cubic PbS(100)/cubic BaSnO$_{3}$(100) interface by r2SCAN+rVV10 with HSE06 band edges -> hole barrier from the film into the substrate 2.48 eV, electron barrier from the substrate into the film 0.338 eV
Fm-3m HfO2(111) on Fm-3m NaF(100) by r2SCAN+rVV10 with HSE06 band edges -> hole barrier from the film into the substrate 3.31 eV, electron barrier from the substrate into the film -0.0952 eV
orthorhombic AgCuS(010)/tetragonal BaHfN$_{2}$(001) interface by r2SCAN+rVV10 with HSE06 band edges -> hole barrier from the film into the substrate -0.522 eV, electron barrier from the substrate into the film -1.54 eV
cubic SrS(100)/cubic ZnTe(100) interface by r2SCAN+rVV10 with HSE06 band edges -> hole barrier from the film into the substrate -1.71 eV, electron barrier from the substrate into the film -0.324 eV
cubic BaTe(100)/tetragonal BaTiO$_{3}$(100) interface by r2SCAN+rVV10 with HSE06 band edges -> hole barrier from the film into the substrate 2.54 eV, electron barrier from the substrate into the film 1.30 eV
rhombohedral Ga$_{2}$O$_{3}$(01$\bar{1}$2)/monoclinic Y$_{2}$MoO$_{6}$(010) interface by r2SCAN+rVV10 with HSE06 band edges -> hole barrier from the film into the substrate -0.343 eV, electron barrier from the substrate into the film 0.961 eV
tetragonal CuAlSe$_{2}$(101)/tetragonal MgGeP$_{2}$(101) interface, lattice match 2 by r2SCAN+rVV10 (remark: this method missed its lab check) -> hole barrier from the film into the substrate 0.35 eV, electron barrier from the substrate into the film 0.19 eV
I4/mmm Na4OI2(001) on P-4m2 InGaAs2(100) [zincblende (110)] by r2SCAN+rVV10 with HSE06 band edges -> hole barrier from the film into the substrate -0.84 eV, electron barrier from the substrate into the film 2.32 eV
cubic SrSe(100)/cubic GaP(100) interface by r2SCAN+rVV10 with HSE06 band edges -> hole barrier from the film into the substrate -0.78 eV, electron barrier from the substrate into the film -0.06 eV
Fm-3m Rb2O(111) on P21/m Y2S3(10-1) by r2SCAN+rVV10 with HSE06 band edges -> hole barrier from the film into the substrate 1.25 eV, electron barrier from the substrate into the film 1.66 eV
SiO$_{2}$(100) [I$\bar{4}$2d]/tetragonal AlInAs$_{2}$(100) [zincblende (110)] interface by r2SCAN+rVV10 with HSE06 band edges -> hole barrier from the film into the substrate -4.35 eV, electron barrier from the substrate into the film 2.08 eV
orthorhombic Ge$_{2}$ON$_{2}$(010)/cubic PbSe(100) interface by r2SCAN+rVV10 with HSE06 band edges -> hole barrier from the film into the substrate -2.05 eV
cubic CuI(110)/tetragonal CuAlTe$_{2}$(110) interface, lattice match 2 by HSE (remark: this method missed its lab check) -> hole barrier from the film into the substrate -0.03 eV, electron barrier from the substrate into the film 0.41 eV
cubic CaF$_{2}$(111)/rhombohedral MoS$_{2}$(0001) interface by r2SCAN+rVV10 with HSE06 band edges -> hole barrier from the film into the substrate -4.16 eV, electron barrier from the substrate into the film 3.92 eV
Pnma SrHfO3(010) on Fm-3m MgO(100) by r2SCAN+rVV10 with HSE06 band edges -> hole barrier from the film into the substrate -0.282 eV, electron barrier from the substrate into the film -1.23 eV
cubic AlP(110)/rhombohedral Ba$_{2}$BiSbO$_{6}$(10$\bar{1}$1) interface by r2SCAN+rVV10 with HSE06 band edges -> hole barrier from the film into the substrate -0.378 eV, electron barrier from the substrate into the film -0.814 eV
Pbca ZnSb(010) on P-43m Cu3TaTe4(110) by r2SCAN+rVV10 with HSE06 band edges -> hole barrier from the film into the substrate 0.62 eV
cubic Si(110)/tetragonal Ga$_{2}$AsP(100) [zincblende (110)] interface, lattice match 3 by r2SCAN+rVV10 (remark: this method missed its lab check) -> hole barrier from the film into the substrate 0.05 eV, electron barrier from the substrate into the film -0.59 eV
tetragonal AlGaAs$_{2}$(100) [zincblende (110)]/orthorhombic ZrGeTe$_{4}$(010) interface by r2SCAN+rVV10 with HSE06 band edges -> hole barrier from the film into the substrate -0.287 eV, electron barrier from the substrate into the film 0.825 eV
Ia-3 Lu2O3(100)/I222 Ag2BaSnSe4(001) heterostructure by r2SCAN+rVV10 with HSE06 band edges -> hole barrier from the film into the substrate -3.00 eV, electron barrier from the substrate into the film 1.85 eV
Fm-3m NaBr(100) on Fm-3m CsF(100) by r2SCAN+rVV10 with HSE06 band edges -> hole barrier from the film into the substrate 2.17 eV, electron barrier from the substrate into the film 0.160 eV
cubic ZnS(100)/tetragonal HfO$_{2}$(100) interface by r2SCAN+rVV10 with HSE06 band edges -> hole barrier from the film into the substrate 2.05 eV, electron barrier from the substrate into the film -0.85 eV
tetragonal SnO(001)/cubic LaAlO$_{3}$(100) interface by r2SCAN+rVV10 with HSE06 band edges -> hole barrier from the film into the substrate 3.21 eV, electron barrier from the substrate into the film -1.41 eV
trigonal BaMg$_{2}$P$_{2}$(0001)/hexagonal MoSe$_{2}$(0001) interface by r2SCAN+rVV10 with HSE06 band edges -> hole barrier from the film into the substrate 0.663 eV, electron barrier from the substrate into the film 1.02 eV